DFT results

BiTaO4 in Pmn2_1 was studied in GGA-PBEsol, where its unit cell volume equals 167.4 Å³, its number of formula units Z equals 2 and its volume per atom equals 13.95 Å³.